| crystal | space group | case | method | result |
|---|---|---|---|---|
| orthorhombic Cr3GaN2 | Cmcm | - | r²SCAN | energy above the ground-state hull 22 meV/atom; E_coh per atom 4.41 eV atom⁻¹; DOS at the Fermi level 0.33 per eV per atom; bare electronic specific heat coefficient γ 4.68 mJ/(mol K²); crystallographic density Dx 6.52 g/cm^3 |
| LaMg3 | Fm-3m | - | r²SCAN | phonon contribution to the entropy (T = 50 K) 15.2 J/(mol K); phonon contribution to the entropy (T = 100 K) 47.2 J/(mol K); phonon contribution to the entropy (T = 200 K) 101.2 J/(mol K); phonon contribution to the entropy (T = 298 K) 138.0 J/(mol K); phonon contribution to the entropy (T = 600 K) 205.6 J/(mol K); phonon contribution to the entropy (T = 1000 K) 256.0 J/(mol K) |
| cubic Al7Sr6O16 | I-43d | - | r²SCAN | energy above the ground-state hull 0.0 meV/atom; E_coh per atom 6.05 eV atom⁻¹; DOS at the Fermi level 0.08 per eV per atom; bare electronic specific heat coefficient γ 5.5 mJ/(mol K²); crystallographic density Dx 3.42 g/cm^3 |
| orthorhombic V4CoTiHf2Ge4 | Amm2 | at 5 GPa | PBEsol+DMFT | linear specific heat coefficient γ 19.39 mJ/(mol K²) |
| cubic ordered Hf0.5Zr0.5Mn2 | F-43m | ε = +1% along [110], all other strain components zero | PBEsol+DMFT | linear specific heat coefficient γ 27.495 mJ/(mol K²) |
| trigonal OsLaCaO6 | P312 | - | r²SCAN | energy above the ground-state hull 62 meV/atom; E_coh per atom 5.77 eV atom⁻¹; DOS at the Fermi level 0.43 per eV per atom; bare electronic specific heat coefficient γ 9.09 mJ/(mol K²); crystallographic density Dx 5.88 g/cm^3; E_form (SOC) -2.314 eV atom⁻¹ |
| rhombohedral Ag6Zr2Sc | R-3m | - | r²SCAN | energy above the ground-state hull 84 meV/atom; E_coh per atom 3.70 eV atom⁻¹; DOS at the Fermi level 0.79 per eV per atom; bare electronic specific heat coefficient γ 16.83 mJ/(mol K²); crystallographic density Dx 8.59 g/cm^3 |
| tetragonal Bi2InBa2 | P4/mbm | - | r2SCAN+rVV10 | energy above the ground-state hull 95 meV/atom; E_coh per atom 3.29 eV atom⁻¹; DOS at the Fermi level 0.41 per eV per atom; bare electronic specific heat coefficient γ 4.80 mJ/(mol K²); crystallographic density Dx 7.01 g/cm^3; E_form (SOC) -0.849 eV atom⁻¹ |
| monoclinic Al9Co2 | P21/c | - | r2SCAN, harmonic | r2SCAN phonon entropy Sph(298 K) 255 J/(mol K); largest vibrational wavenumber at the Brillouin-zone centre (r2SCAN, LO shift omitted) 456 cm-1; r2SCAN imaginary soft-mode frequency (most negative value, 0 if none) 0 cm-1; r2SCAN wavenumber of the lowest Γ-point optical phonon (negative when imaginary) 95 cm-1; mean phonon wavenumber at the r²SCAN level 254 cm-1; zero-point energy EZP from r2SCAN phonons 47.3 meV/atom |
| Cu11Sb3 with Pb on 1 of 6 Sb sites | - | - | r²SCAN | volume change on formation from the elements -10.4 %; formation energy 0.1004 eV/atom; ΔE vs. competing phases 0.101 eV/atom |
| orthorhombic Al4CaTe7 | Pmn21 | - | r2SCAN+rVV10 | constant-volume heat capacity (Cv, 50 K) 124 J/(mol K); constant-volume heat capacity (Cv, 100 K) 197 J/(mol K); constant-volume heat capacity (Cv, 200 K) 259 J/(mol K); constant-volume heat capacity (Cv, 298 K) 280 J/(mol K); constant-volume heat capacity (Cv, 600 K) 294 J/(mol K); constant-volume heat capacity (Cv, 1000 K) 298 J/(mol K) |
| Ba3NbO5 | Immm | - | PBEsol+DMFT | linear specific heat coefficient γ 17.793 mJ/(mol K²) |
| hexagonal Ni3Pd3Ge2Si | P-62m | - | PBEsol+DMFT | linear specific heat coefficient γ 5.931 mJ/(mol K²) |
| tetragonal CuNb | P4/mmm | - | PBEsol | lowest optical phonon frequency at Γ (imaginary shown as negative) 182.0 cm-1; mean linear expansion coefficient α at room temperature 9.317 ppm/°C; average Grüneisen parameter at room temperature 1.846; molar heat capacity at constant pressure and 300 K 49.12 J/(mol K); entropy at 298.15 K 66.68 J/(mol K) |
| Y2Zn5Ga | Cmcm | - | r²SCAN | energy above the ground-state hull 9 meV/atom; E_coh per atom 2.78 eV atom⁻¹; DOS at the Fermi level 0.45 per eV per atom; bare electronic specific heat coefficient γ 8.56 mJ/(mol K²); crystallographic density Dx 6.45 g/cm^3 |
| orthorhombic Al5Co6Zr | Cmmm | - | r²SCAN | energy above the ground-state hull 54 meV/atom; E_coh per atom 4.81 eV atom⁻¹; DOS at the Fermi level 0.25 per eV per atom; bare electronic specific heat coefficient γ 7.1 mJ/(mol K²); crystallographic density Dx 6.53 g/cm^3 |